Calculations on γ-Cu<sub>2</sub>V<sub>2</sub>O<sub>7</sub> with Boltzmann equation in r2SCAN+U yield a relative contribution of phonon coherences to the lattice thermal conductivity at room temperature (BTE, r2SCAN+U) of 20.69 % and a mean fractional linewidth ⟨Γ/ω⟩ at room temperature from the r2SCAN+U phonon Boltzmann equation of 3.27 %.
With Boltzmann equation in r2SCAN+U, we obtain for MgTi2O5 [C2/c] a relative contribution of phonon coherences to the lattice thermal conductivity at room temperature (BTE, r2SCAN+U) of 9.30 %, a ratio of maximum to minimum directional lattice thermal conductivity at room temperature from the Boltzmann transport equation with r2SCAN+U of 1.22, a κ<sub>lat</sub> along the lowest-conductivity axis (T = 300 K, BTE, r²SCAN+U) of 7.41 W m⁻¹ K⁻¹, a r2SCAN+U average phonon linewidth-to-frequency ratio at room temperature of 2.2 % and an average lattice thermal conductivity at room temperature (r2SCAN+U) of 7.96 W m⁻¹ K⁻¹.